DFT results

| Compound | Space group | Theory | Result |
|---|---|---|---|
| La3ScI4Br4 | Cm | r2SCAN+D3(BJ) | volume of the conventional unit cell 869.1 Å³; number of atoms in the cell 24; volume per atom 36.21 Å³ |
| Sn2CaSb2 | No. 164 | DFT-PBEsol | volume of the conventional unit cell (Z = 1) 154.7 Å³ |
| Pu2O2Se | No. 164 | DFT-PBEsol | conventional cell volume 87.14 Å³; number of formula units Z 1; volume per atom 17.43 Å³ |
| Cd2SeTe | No. 8 | PET-OMAD-S (machine-learned potential) | volume of the unit cell 248.9 Å³; number of formula units Z 2 |
| Al2Ag2Sr | No. 129 | DFT-HSE06 | unit cell volume 223.0 Å³; number of atoms in the cell 10 |
| Al12W | No. 204 | MACE-MPA-0 (machine-learned potential) | volume of the unit cell (26 atoms) 429.1 Å³ |
| GaAlNa2SSe3 | No. 1 | DFT-PBEsol | unit cell volume 199.8 Å³; number of formula units Z 1; volume per atom 24.97 Å³ |
| LuCsO2 | No. 122 | DFT-r2SCAN | unit cell volume (Z = 4) 361.4 Å³ |
| RuMg2H6 | No. 225 | WC | cell volume V (36 atoms) 285.1 Å³; volume per atom 7.920 Å³ |
| Nb5Ta2Ti5 | No. 12 | DFT-r2SCAN | volume of the conventional unit cell 424.6 Å³; number of formula units Z 2 |
| hcp Y | - | PET-OMat-S (machine-learned potential) | unit cell volume 65.71 Å³; number of atoms in the cell 2 |
| NiAlSb | P-3m1 | r2SCAN+rVV10 | volume of the unit cell 665.6 Å³; number of atoms in the cell 36 |